r²SCAN+rVV10 gives triclinic C<sub>28</sub>H<sub>22</sub>Cl<sub>4</sub>N<sub>2</sub>Pt [P-1, #2] a mean atomic volume of 11.8 Å³/atom. PET-OMat-S (machine-learned potential) gives rhombohedral Zn<sub>2</sub>Ni<sub>3</sub>Si [R-3m, #166] a mean atomic volume of 12.4 Å³/atom. PET-OMat-S (machine-learned potential) gives orthorhombic Sc<sub>2</sub>ZrAuCu<sub>2</sub>Al<sub>3</sub> [Amm2, #38] a mean atomic volume of 17.5 Å³/atom. r²SCAN+rVV10 gives trigonal Zn<sub>3</sub>Si<sub>4</sub>H<sub>4</sub>Br<sub>6</sub> [P-3m1, #164] a mean atomic volume of 21.1 Å³/atom. DFT (PBEsol) gives rhombohedral Cu<sub>2</sub>CrSbTe<sub>4</sub> [R-3m, #166] (2 + 2 superlattice) a mean atomic volume of 29.8 Å³/atom. DFT (r2SCAN) predicts that monoclinic SrCu<sub>5</sub>Te<sub>6</sub> [C2/m, #12] has a mean atomic volume of 25.4 Å³/atom. Hartree-Fock predicts that tetragonal BSi<sub>2</sub>As [I-42d, #122] (+0.5% biaxial strain in the (100) plane) has a mean atomic volume of 16.9 Å³/atom. DFT (r2SCAN) predicts that monoclinic Li<sub>3</sub>MnAl<sub>2</sub>NbO<sub>7</sub> [Pc, #7] has a mean atomic volume of 9.0 Å³/atom. DFT (r2SCAN) gives LiAsTeO6 [R3] a mean atomic volume of 11.6 Å³/atom. r²SCAN+rVV10 gives In2Ga2AlAs5 [I-4m2] a mean atomic volume of 24.7 Å³/atom. revTPSS predicts that cubic Re<sub>3</sub>Si [Fm-3m, #225] has a mean atomic volume of 13.9 Å³/atom. MACE-MPA-0 (machine-learned potential) predicts that In3Al2As5 [I-4m2] has a mean atomic volume of 26.9 Å³/atom.